DFT results

At the MACE-MPA-0 (machine-learned potential) level, Hf2TiMoSi2 (space group P21/m) (-1.2% biaxial strain in the (010) plane) shows a volume of 16.6 Å³/atom.
At the r²SCAN level, Tb4MgO4Cl6 (space group #164) shows a volume of 21.0 Å³/atom.
According to r²SCAN, BaP2N4 (space group #40) has a volume of 13.1 Å³/atom.
At the r²SCAN level, MgPb2S2Se (space group #139) shows a volume of 24.9 Å³/atom.
At the r²SCAN level, LaRe4Ge2 (space group #136) shows a volume of 17.2 Å³/atom.
At the GGA-PBE level, BeAlGeN3 (space group #9) shows a volume of 9.9 Å³/atom.
According to r²SCAN+U, ordered Cs0.5K0.5VCl3 (space group #187) has a volume of 26.8 Å³/atom.
According to r²SCAN+rVV10, Rb2TeBr2Cl4 (space group #87) has a volume of 30.9 Å³/atom.